DFT results

* hexagonal ZrO (P-62m, No. 189): r2SCAN Zr phonon band center 222 cm^-1, O phonon band center 441 cm^-1
* Ga2SbSe4 (P4/nnc, No. 126): HSE06+D3 formation energy -0.56 eV atom⁻¹
* Ti4Mn2In5 (P2/m, No. 10): r2SCAN elastic constant C46 3.3 GPa
* BaSrHgSb2 (Cmc21): r²SCAN+rVV10 shifted to the HSE06 gap computed absorption edge offset above Eg 0.16 eV, optical absorption edge at 10 μm⁻¹ (direct transitions only) 1.86 eV, α_direct at λ = 589 nm 21 per μm, photovoltaic efficiency limit of a 0.5 μm film from direct optical transitions 17.2 %
* Rb2Li2ThO4 (C2/m): MACE-MPA-0 (machine-learned potential) softest optical mode frequency at q = 0 (negative if unstable) 42.25 cm^-1
* SbAt3 (R-3, No. 148), 2D form, 1 monolayer: r²SCAN+D3(BJ) energy of cleavage 0.22 J/m2
* La12ZnSn3 (P4/mmm, No. 123): r2SCAN magnetization M 0.13 Bohr magnetons per atom
* Mn3Ir4Ga (Pmmm, No. 47): r2SCAN magnetization M 0.00 Bohr magnetons per atom